Computed values

1. LuVSi (lutetium vanadium silicide) (No. 189), double counting: fixed, bands: r2scan, kelvin: 600: r2SCAN+DMFT at 600 K with a fixed double counting minimum of the magnetic-ion character at the VBM and at the CBM (DMFT, 0 if gapless or if the gap is set by a wide band) 0.00 %, electronic heat capacity coefficient by DMFT 8.1 mJ/(mol K²)
2. FeMg6Ge2 (iron magnesium germanide) (No. 189): PBEsol+DMFT linear specific heat coefficient γ 106.56 mJ/(mol K²)
3. BaCa3F8 (barium calcium fluoride) (No. 221): DFT (r2SCAN) constant-volume heat capacity at 50 K 46 J/(mol K), constant-volume heat capacity at 100 K 139 J/(mol K), constant-volume heat capacity at 200 K 236 J/(mol K), constant-volume heat capacity at 298 K 268 J/(mol K), constant-volume heat capacity at 600 K 290 J/(mol K), constant-volume heat capacity at 1000 K 296 J/(mol K)
4. BCGaRh2Y (No. 42): PBEsol+DMFT linear specific heat coefficient γ 5.916 mJ/(mol K²)
5. LaAgCd10 (I41/amd), element: La: a learned potential, harmonic, at constant volume, without any electrons' part, on a structure that the potential relaxed and DFT didn't harmonic vibrational heat capacity at T = 298 K using a machine-learning force field (MLFF) 293 J/(mol K)
6. TiPd9Bi2 (P4/mmm): DFT (r2SCAN) hull distance 27 meV atom⁻¹, crystal binding energy relative to isolated atoms 4.20 eV/atom, D(E_F) 0.68 per eV per atom, unrenormalized Sommerfeld coefficient γ_0 19.2 mJ/(mol K²), theoretical density 11.99 g/cm3, E_form (SOC) -0.323 eV/atom
7. cesium trichlorovanadate(II) (CsVCl3) (No. 194): r2SCAN+U+rVV10 constant-volume heat capacity at 50 K 45.0 J/(mol K), constant-volume heat capacity at 100 K 82.0 J/(mol K), constant-volume heat capacity at 200 K 109.5 J/(mol K), constant-volume heat capacity at 298 K 117.5 J/(mol K), constant-volume heat capacity at 600 K 123.0 J/(mol K), constant-volume heat capacity at 1000 K 124.0 J/(mol K)
8. rubidium indium diphosphate (RbInP2O7) (No. 14): DFT (r2SCAN) constant-volume heat capacity at 50 K 45 J/(mol K), constant-volume heat capacity at 100 K 90 J/(mol K), constant-volume heat capacity at 200 K 148 J/(mol K), constant-volume heat capacity at 298 K 185 J/(mol K), constant-volume heat capacity at 600 K 238 J/(mol K), constant-volume heat capacity at 1000 K 260 J/(mol K)
9. Sr2CaBi2Cu2O8 (Ccc2): r2SCAN+rVV10 hull distance 18 meV atom⁻¹, crystal binding energy relative to isolated atoms 4.77 eV/atom, D(E_F) 0.09 per eV per atom, unrenormalized Sommerfeld coefficient γ_0 3.1 mJ/(mol K²), theoretical density 6.58 g/cm3, E_form (SOC) -1.909 eV/atom [experiment: Sr2CaBi2Cu2O8 (2212, I4/mmm): density 6.4 g/cm³]
10. CuMnO3SSr2 (No. 129): DFT (r2SCAN) hull distance 39 meV atom⁻¹, crystal binding energy relative to isolated atoms 5.00 eV/atom, D(E_F) 0.14 per eV per atom, unrenormalized Sommerfeld coefficient γ_0 2.56 mJ/(mol K²), theoretical density 5.29 g/cm3
11. Nb2TaIrO8 (niobium tantalum iridium oxide) (No. 44): PBEsol+DMFT linear specific heat coefficient γ 10.84 mJ/(mol K²)
12. AuInTe2 (gold indium telluride) (No. 121): r2SCAN+rVV10 constant-volume heat capacity at 50 K 55.2 J/(mol K), constant-volume heat capacity at 100 K 81.2 J/(mol K), constant-volume heat capacity at 200 K 94.4 J/(mol K), constant-volume heat capacity at 298 K 97.2 J/(mol K), constant-volume heat capacity at 600 K 99.2 J/(mol K), constant-volume heat capacity at 1000 K 99.6 J/(mol K)
13. As2O6Sr (No. 193): DFT (r2SCAN) vibrational entropy at 50 K 8.1 J/(mol K), vibrational entropy at 100 K 33.3 J/(mol K), vibrational entropy at 200 K 91.8 J/(mol K), vibrational entropy at 298 K 146.7 J/(mol K), vibrational entropy at 600 K 273.6 J/(mol K), vibrational entropy at 1000 K 381.6 J/(mol K)
14. intermetallic Er4Pt9Al24 (No. 2): DFT (r2SCAN) (remark: 4f levels left out) hull distance 0.0 meV atom⁻¹, D(E_F) 0.19 per eV per atom, unrenormalized Sommerfeld coefficient γ_0 16.3 mJ/(mol K²), theoretical density 8.21 g/cm3, E_form (SOC) -0.970 eV/atom
15. Ga3TiO6 (gallium titanium oxide) (No. 12): PET-MAD, harmonic, at constant volume, on a structure that the potential relaxed and DFT didn't harmonic vibrational heat capacity at T = 298 K using a machine-learning force field (MLFF) 187 J/(mol K)
16. intermetallic BaCaMgBi2 (No. 36): r2SCAN+rVV10 vibrational entropy at 50 K 42.5 J/(mol K), vibrational entropy at 100 K 99.0 J/(mol K), vibrational entropy at 200 K 173.5 J/(mol K), vibrational entropy at 298 K 221.0 J/(mol K), vibrational entropy at 600 K 306.5 J/(mol K), vibrational entropy at 1000 K 370.0 J/(mol K)
17. AsHoSe (No. 62): r2SCAN, harmonic ratio of upper to lower edge energy of the lowest-energy phonon gap with the r2SCAN meta-GGA (taken as 1 if gapless) 1, phonon zero-point energy computed with the r2SCAN functional 25.3 meV atom⁻¹, harmonic vibrational entropy at 298 K from r2SCAN 111.9 J/(mol K)
18. Eu5Ge3 (europium germanide) (No. 140): DFT (r2SCAN) hull distance 0.0 meV atom⁻¹, crystal binding energy relative to isolated atoms 3.56 eV/atom, D(E_F) 0.96 per eV per atom, unrenormalized Sommerfeld coefficient γ_0 18.08 mJ/(mol K²), theoretical density 7.02 g/cm3
19. CuZn: DFT (r2SCAN) volume change vs. the unreacted elements -3.83 %, heat of formation (ΔH_form) -20.8 kJ/mol, energy relative to competing phases -1.36 kJ/mol, elastic modulus 101 GPa, bulk modulus 134 GPa, modulus of rigidity 37 GPa
20. intermetallic RhCu (No. 129): DFT (r2SCAN) frequency of the lowest Γ-point optical mode (negative values denote imaginary frequencies) 122.5 cm⁻¹, average linear thermal expansion coefficient at 300 K 10.38 ppm/°C, Gruneisen gamma at 300 K 2.041, isobaric heat capacity at 300 K 49.24 J/(mol K), third-law entropy at 298.15 K 64.66 J/(mol K)
21. Sr2Ga3 (Cmcm): DFT (r2SCAN) hull distance 9 meV atom⁻¹, crystal binding energy relative to isolated atoms 2.97 eV/atom, D(E_F) 0.51 per eV per atom, unrenormalized Sommerfeld coefficient γ_0 6.00 mJ/(mol K²), theoretical density 4.58 g/cm3
22. intermetallic Nb7Mn6 (No. 166): DFT (r2SCAN) crystal binding energy relative to isolated atoms 4.97 eV/atom, D(E_F) 0.95 per eV per atom, unrenormalized Sommerfeld coefficient γ_0 29.2 mJ/(mol K²), theoretical density 7.98 g/cm3
23. BaRu2O8 (barium ruthenium oxide) (No. 12), (110) surface, 4.7 Å film: PBEsol+DMFT linear specific heat coefficient γ 60.61 mJ/(mol K²)
24. Sr4PtTi3O12 (strontium platinum titanium oxide) (No. 83): DFT (r2SCAN) constant-volume heat capacity at 50 K 70 J/(mol K), constant-volume heat capacity at 100 K 184 J/(mol K), constant-volume heat capacity at 200 K 328 J/(mol K), constant-volume heat capacity at 298 K 398 J/(mol K), constant-volume heat capacity at 600 K 468 J/(mol K), constant-volume heat capacity at 1000 K 486 J/(mol K)
25. intermetallic SrCaAu2Ga2 (No. 164): DFT (r2SCAN) hull distance 24 meV atom⁻¹, crystal binding energy relative to isolated atoms 3.46 eV/atom, D(E_F) 0.51 per eV per atom, unrenormalized Sommerfeld coefficient γ_0 7.14 mJ/(mol K²), theoretical density 7.89 g/cm3, E_form (SOC) -0.746 eV/atom
26. ε-elemental manganese (Mn): DFT (PBEsol) third-law entropy at 298.15 K 28.30 J/(mol K) [experiment: Mn (Solid I): standard entropy 7.65 cal/(mol K) (298 K)]
27. intermetallic Ba2PtZn (No. 38): DFT (r2SCAN) hull distance 43 meV atom⁻¹, crystal binding energy relative to isolated atoms 3.38 eV/atom, D(E_F) 0.67 per eV per atom, unrenormalized Sommerfeld coefficient γ_0 6.32 mJ/(mol K²), theoretical density 6.74 g/cm3, E_form (SOC) -0.550 eV/atom
28. TiTaAlC (P-6m2): PBEsol+DMFT linear specific heat coefficient γ 3.284 mJ/(mol K²)
29. Nb3Se4 (niobium selenide) (No. 176): DFT (r2SCAN) SC gap 0.72 meV, spread in the pairing gap Δ 50 %, superconducting London penetration depth 150 nm, coherence length 35 nm, renormalized Sommerfeld coefficient γ_0(1 + λ_ep) 16 mJ/(K² mol of formula units), N(E_F) for both spins 0.58 per eV per atom [experiment: Sommerfeld coefficient 21.42 mJ/(mol K²)]
30. SrAl2TeO6 (C2/c): DFT (r2SCAN) constant-volume heat capacity at 50 K 28 J/(mol K), constant-volume heat capacity at 100 K 75 J/(mol K), constant-volume heat capacity at 200 K 142 J/(mol K), constant-volume heat capacity at 298 K 181 J/(mol K), constant-volume heat capacity at 600 K 226 J/(mol K), constant-volume heat capacity at 1000 K 240 J/(mol K)
31. Gd2OS2 (No. 14): DFT (r2SCAN) constant-volume heat capacity at 50 K 29.0 J/(mol K), constant-volume heat capacity at 100 K 65.0 J/(mol K), constant-volume heat capacity at 200 K 99.5 J/(mol K), constant-volume heat capacity at 298 K 111.5 J/(mol K), constant-volume heat capacity at 600 K 121.0 J/(mol K), constant-volume heat capacity at 1000 K 123.5 J/(mol K)
32. intermetallic ScZr12In3 (No. 123): DFT (r2SCAN) hull distance 29 meV atom⁻¹, crystal binding energy relative to isolated atoms 5.17 eV/atom, D(E_F) 0.98 per eV per atom, unrenormalized Sommerfeld coefficient γ_0 37.1 mJ/(mol K²), theoretical density 6.81 g/cm3